First-principles data

When CsTh$_{2}$As$_{3}$ [No. 187] is calculated with r2SCAN+rVV10, the volume is 32.9 A^3/atom. When the neutral Ta vacancy in AlB2-type tantalum diboride (Ta-rich) is calculated with r2SCAN, the defect formation energy is 0.08 eV. We ran r2SCAN+rVV10 shifted to the HSE06 gap on K2HfSeS2 [Cmcm] and found that its calculated offset of the absorption onset above the band gap is 0.22 eV, its energy at which direct absorption first reaches 10 per micrometre is 3.01 eV, its direct contribution to the absorption coefficient at 589 nm is 0.00 per μm and its ideal solar cell efficiency η (thickness L = 0.5 μm, direct absorption) is 9.6 %. We ran r2SCAN+rVV10 on Mn$_{2}$GeSe$_{4}$ [No. 65] (remark: not the ground state) and found that its electronic DOS in a window of about ±0.2 eV centered on the Fermi energy is 0.226 states/eV per atom and its largest local magnetic moment (spin contribution) is 4.330 Bohr magnetons. We ran r2SCAN+rVV10 with HSE06 band edges on cubic Si(110) deposited on rhombohedral KPrO$_{2}$(10-14) (remark: 4f levels left out) and found that its valence-band edge of Si above that of KPrO$_{2}$ is 1.77 eV and its conduction-band edge of Si above that of KPrO$_{2}$ is -2.14 eV. We ran r2SCAN on Y$_{3}$GaC [No. 221] and found that its plasma energy ħω_p is 0.65 eV, its r.m.s. Fermi speed is 2.38 ×10⁵ m/s and its interconnect figure of merit ρλ is 299 ×10⁻¹⁶ Ω m². We ran revTPSS on SrCa2CuSi2O8 [P-3m1] and found that its ΔH$_{f}$ is -2.63 eV per atom. We ran PBEsol+DMFT at 600 K with a fixed double counting on Mg$_{2}$Ru$_{2}$O$_{7}$ [No. 98] (double counting: fixed, bands: pbesol, kelvin: 600) and found that its proportion of states on the magnetic ions at the poorer edge of the DMFT band gap, defined as 0 if the gap is absent or set by a broad band is 0.00 %.